We ran r²SCAN+rVV10 on La8Sn3Te4S in R-3m and found that its EFG V_zz (Sn) is 1.32 ×10²¹ V/m², its Sn quadrupolar asymmetry parameter η_Q is 0.18, its EFG V_zz (S) is 0.82 ×10²¹ V/m², its S quadrupolar asymmetry parameter η_Q is 0.00, its absolute value of eQV_zz/h at the sulfur nucleus is 1.38 MHz and its highest pure quadrupole resonance frequency of sulfur is 0.690 MHz.
When NaCaYCdF8 in I-4m2 is calculated with DFT (r2SCAN), the EFG V_zz (Na) is 0.11 ×10²¹ V/m², the Na quadrupolar asymmetry parameter η_Q is 0.00, the absolute value of eQV_zz/h at the sodium nucleus is 0.276 MHz, the highest pure quadrupole resonance frequency of sodium is 0.138 MHz, the EFG V_zz (Ca) is 0.109 ×10²¹ V/m² and the Ca quadrupolar asymmetry parameter η_Q is 0.00.
We ran DFT (r2SCAN) on Na3Sc3RuO8 in R-3m and found that its EFG V_zz (Na) is -0.85 ×10²¹ V/m², its Na quadrupolar asymmetry parameter η_Q is 0.18, its absolute value of eQV_zz/h at the sodium nucleus is 2.15 MHz, its highest pure quadrupole resonance frequency of sodium is 1.08 MHz, its EFG V_zz (Sc) is 3.38 ×10²¹ V/m² and its Sc quadrupolar asymmetry parameter η_Q is 0.21.
When potassium chromium trifluoride in I4/mcm, no. 140 is calculated with r²SCAN+U, the EFG V_zz (K) is -0.179 ×10²¹ V/m², the K quadrupolar asymmetry parameter η_Q is 0.00, the absolute value of eQV_zz/h at the potassium nucleus is 0.261 MHz, the highest pure quadrupole resonance frequency of potassium is 0.131 MHz, the EFG V_zz (Cr) is -5.16 ×10²¹ V/m² and the Cr quadrupolar asymmetry parameter η_Q is 0.21.
When SrLaPdAg in Amm2, no. 38 is calculated with DFT (r2SCAN), the EFG V_zz (Ag) is 6.08 ×10²¹ V/m² and the Ag quadrupolar asymmetry parameter η_Q is 0.25.
We ran DFT (r2SCAN) on Ba3ZrOs2O9 in P63/mmc and found that its EFG V_zz (Zr) is 1.69 ×10²¹ V/m², its Zr quadrupolar asymmetry parameter η_Q is 0.00, its absolute value of eQV_zz/h at the zirconium nucleus is 7.19 MHz and its highest pure quadrupole resonance frequency of zirconium is 2.16 MHz.
We ran r²SCAN+rVV10 on C14H24AuKN2O6S2 in P-1, no. 2 and found that its EFG V_zz (K) is 2.15 ×10²¹ V/m², its K quadrupolar asymmetry parameter η_Q is 0.74, its absolute value of eQV_zz/h at the potassium nucleus is 3.14 MHz, its highest pure quadrupole resonance frequency of potassium is 1.71 MHz, its EFG V_zz (N) is -6.46 ×10²¹ V/m² and its N quadrupolar asymmetry parameter η_Q is 0.31.
We ran DFT (r2SCAN) on AgBi2F8 in C2/m, no. 12 and found that its EFG V_zz (Ag) is -13.3 ×10²¹ V/m², its Ag quadrupolar asymmetry parameter η_Q is 0.34, its EFG V_zz (Bi) is 33.1 ×10²¹ V/m², its Bi quadrupolar asymmetry parameter η_Q is 0.62, its absolute value of eQV_zz/h at the bismuth nucleus is 338 MHz and its highest pure quadrupole resonance frequency of bismuth is 54.4 MHz.
When MgAgZn in Immm, no. 71 is calculated with DFT (r2SCAN), the EFG V_zz (Mg) is -0.40 ×10²¹ V/m², the Mg quadrupolar asymmetry parameter η_Q is 0.06, the absolute value of eQV_zz/h at the magnesium nucleus is 1.92 MHz, the highest pure quadrupole resonance frequency of magnesium is 0.575 MHz, the EFG V_zz (Ag) is 5.90 ×10²¹ V/m² and the Ag quadrupolar asymmetry parameter η_Q is 0.34.
When Pd4Sb in P-1 is calculated with DFT (r2SCAN), the EFG V_zz (Sb) is 5.40 ×10²¹ V/m², the Sb quadrupolar asymmetry parameter η_Q is 0.63, the absolute value of eQV_zz/h at the antimony nucleus is 70.9 MHz and the highest pure quadrupole resonance frequency of antimony is 19.9 MHz.
We ran DFT (r2SCAN) on magnesium silicon phosphide in Pna2_1, no. 33 and found that its EFG V_zz (Mg) is 0.50 ×10²¹ V/m², its Mg quadrupolar asymmetry parameter η_Q is 0.71, its absolute value of eQV_zz/h at the magnesium nucleus is 2.40 MHz, its highest pure quadrupole resonance frequency of magnesium is 0.666 MHz, its EFG V_zz (Si) is -0.35 ×10²¹ V/m² and its Si quadrupolar asymmetry parameter η_Q is 0.79.
We ran DFT (r2SCAN) on ScZr2Ga9 in P4/mmm, no. 123 and found that its EFG V_zz (Sc) is 0.54 ×10²¹ V/m², its Sc quadrupolar asymmetry parameter η_Q is 0.00, its absolute value of eQV_zz/h at the scandium nucleus is 2.85 MHz, its highest pure quadrupole resonance frequency of scandium is 0.610 MHz, its EFG V_zz (Zr) is -0.22 ×10²¹ V/m² and its Zr quadrupolar asymmetry parameter η_Q is 0.00.
We ran DFT (r2SCAN) on Ta5Co in C2/m and found that its EFG V_zz (Co) is 2.29 ×10²¹ V/m², its Co quadrupolar asymmetry parameter η_Q is 0.95, its absolute value of eQV_zz/h at the cobalt nucleus is 23.3 MHz and its highest pure quadrupole resonance frequency of cobalt is 4.51 MHz.
We ran DFT (r2SCAN) on LaAgO2 in R-3m, no. 166 and found that its EFG V_zz (O) is 7.12 ×10²¹ V/m², its O quadrupolar asymmetry parameter η_Q is 0.00, its absolute value of eQV_zz/h at the oxygen nucleus is 4.41 MHz and its highest pure quadrupole resonance frequency of oxygen is 1.32 MHz.
When C12H13NO3S in P2_1, no. 4 is calculated with r²SCAN+rVV10, the EFG V_zz (N) is -8.64 ×10²¹ V/m², the N quadrupolar asymmetry parameter η_Q is 0.39, the absolute value of eQV_zz/h at the nitrogen nucleus is 4.27 MHz, the highest pure quadrupole resonance frequency of nitrogen is 3.62 MHz, the EFG V_zz (S) is 17.8 ×10²¹ V/m² and the S quadrupolar asymmetry parameter η_Q is 0.99.
When KBe2F5 in C2, no. 5 is calculated with DFT (r2SCAN), the EFG V_zz (K) is 2.32 ×10²¹ V/m², the K quadrupolar asymmetry parameter η_Q is 0.05, the absolute value of eQV_zz/h at the potassium nucleus is 3.38 MHz, the highest pure quadrupole resonance frequency of potassium is 1.69 MHz, the EFG V_zz (Be) is -0.37 ×10²¹ V/m² and the Be quadrupolar asymmetry parameter η_Q is 0.12.
We ran DFT (r2SCAN) on ZrNb3In2C2 in P3m1, no. 156 and found that its EFG V_zz (Zr) is 4.79 ×10²¹ V/m², its Zr quadrupolar asymmetry parameter η_Q is 0.00, its absolute value of eQV_zz/h at the zirconium nucleus is 20.4 MHz and its highest pure quadrupole resonance frequency of zirconium is 6.11 MHz.
We ran DFT (r2SCAN) on NaBaAgGeS4 in I-4, no. 82 and found that its EFG V_zz (Ba) is -4.76 ×10²¹ V/m², its Ba quadrupolar asymmetry parameter η_Q is 0.00, its absolute value of eQV_zz/h at the barium nucleus is 27.2 MHz, its highest pure quadrupole resonance frequency of barium is 13.6 MHz, its EFG V_zz (Ge) is 1.39 ×10²¹ V/m² and its Ge quadrupolar asymmetry parameter η_Q is 0.00.
We ran DFT (r2SCAN) on chromium disilicide in I4/mmm, no. 139 and found that its EFG V_zz (Cr) is -4.48 ×10²¹ V/m², its Cr quadrupolar asymmetry parameter η_Q is 0.00, its absolute value of eQV_zz/h at the chromium nucleus is 16.2 MHz, its highest pure quadrupole resonance frequency of chromium is 8.12 MHz, its EFG V_zz (Si) is -1.54 ×10²¹ V/m² and its Si quadrupolar asymmetry parameter η_Q is 0.00.
When Li2Pd3B in P4_332, no. 212 is calculated with DFT (r2SCAN), the EFG V_zz (Li) is -0.12 ×10²¹ V/m², the Li quadrupolar asymmetry parameter η_Q is 0.00, the absolute value of eQV_zz/h at the lithium nucleus is 0.120 MHz, the highest pure quadrupole resonance frequency of lithium is 0.060 MHz, the EFG V_zz (Pd) is -8.43 ×10²¹ V/m² and the Pd quadrupolar asymmetry parameter η_Q is 0.82.
We ran DFT (r2SCAN) on Au2RhIn in I-4m2, no. 119 and found that its EFG V_zz (Rh) is 2.40 ×10²¹ V/m², its Rh quadrupolar asymmetry parameter η_Q is 0.00, its EFG V_zz (In) is -4.73 ×10²¹ V/m², its In quadrupolar asymmetry parameter η_Q is 0.00, its absolute value of eQV_zz/h at the indium nucleus is 88.4 MHz and its highest pure quadrupole resonance frequency of indium is 14.7 MHz.
We ran DFT (r2SCAN) on strontium scandate in Fd-3m, no. 227 and found that its EFG V_zz (Sr) is 0.00 ×10²¹ V/m², its EFG V_zz (Sc) is -4.47 ×10²¹ V/m², its Sc quadrupolar asymmetry parameter η_Q is 0.00, its absolute value of eQV_zz/h at the scandium nucleus is 23.8 MHz, its highest pure quadrupole resonance frequency of scandium is 5.10 MHz and its EFG V_zz (O) is -3.10 ×10²¹ V/m².
When Cs3SbSe4 in Pnma is calculated with r²SCAN+rVV10, the EFG V_zz (Sb) is 2.57 ×10²¹ V/m², the Sb quadrupolar asymmetry parameter η_Q is 0.98, the absolute value of eQV_zz/h at the antimony nucleus is 33.7 MHz and the highest pure quadrupole resonance frequency of antimony is 8.95 MHz.
When V6Ru5Rh in C2/m is calculated with DFT (r2SCAN), the EFG V_zz (Rh) is 3.48 ×10²¹ V/m² and the Rh quadrupolar asymmetry parameter η_Q is 0.33.